First-principles data

formula	symmetry	method	remark	result
AlAsO₃ (aluminium arsenite)	R3̄	HSE06	-	total spin moment 0.00 μB/formula unit
PdCo₃	P4/mmm	SCAN	another spin order may be lower	magnetic moment per formula unit 5.91 μB
Co₄FePtNi₁₂	P1̄	GAM	another spin order may be lower	total magnetic moment 18.75 μB per formula unit
CaMnO₃ (calcium manganese oxide)	Pnma	PBEsol	not the ground state	net magnetic moment 3.0 μB/formula unit
BaAlSi₃	I4mm	r2SCAN	-	magnetic moment 0.00 μB/formula unit
Na₂GeSe₃	P2₁/c	r2SCAN+rVV10	-	total magnetic moment 0.00 μB per formula unit
ZrBr₂ (zirconium(II) bromide)	P1̄	r2SCAN+rVV10	-	magnetic moment per formula unit 0.00 μB
Ba₂CoPdO₆	C2/m	r2SCAN+U	-	magnetic moment 2.0 μB per formula unit
La3Cu3Sb4	I-43d	r2SCAN	-	magnetic moment 0.00 μB per formula unit
FePd₃	R3̄m	HSE06	-	net magnetic moment 4.55 μB/formula unit
In₃AlN₄	Cm	r2SCAN	-	net moment 0.00 μB/formula unit
Mn₃Cu₂AuSn₂	Pm	AM05	another spin order may be lower	total magnetic moment per formula unit 9.40 μB
Al₃C₂	R3̄m	r2SCAN	-	total spin moment per formula unit 0.00 μB
alpha-ThSi2-type strontium disilicide	-	r2SCAN	-	total spin moment 0.00 μB per formula unit
Hg₈O₅Br₂	P1	r2SCAN+rVV10	-	net magnetic moment 0.00 μB/formula unit
NiCoO₂	P2₁/m	r2SCAN	-	magnetic moment 0.00 μB/formula unit
NaH	F-43m	r2SCAN+rVV10	-	total magnetic moment 0.00 μB per formula unit
Sr₃Ga₂O₅Se	P4/mmm	r2SCAN	-	total spin moment 0.00 μB per formula unit
Sr₂HfMnO₆	P4/mmm	PBEsol	not the ground state	net magnetic moment 3.05 μB/formula unit
RuB₂ (ruthenium diboride)	P6/mmm	r2SCAN	-	total magnetic moment 0.00 μB/formula unit
Hf₅Si₃N	P6₃/mcm	r2SCAN+rVV10	-	total magnetic moment 0.00 μB/formula unit
HfVO4	P-4m2	SCAN	another spin order may be lower	net moment per formula unit 1.00 μB
L21 Pd₂TiIn	-	HSE06+D3	-	magnetic moment per formula unit 0.69 μB
BaMnF₄ (barium manganese tetrafluoride)	Cmc2₁	r2SCAN	in its own antiferromagnetic order	total spin moment per formula unit 0.00 μB